First-principles data

[r2SCAN] Ru6ZnAl5 (space group Immm, no. 71): main component Vzz of the EFG tensor at Zn = 0.34 ×10²¹ V/m², EFG asymmetry parameter η at the Zn site = 0.18, magnitude of CQ(Zn) = 0.992 MHz, Zn NQR frequency ν_NQR (highest line) = 0.296 MHz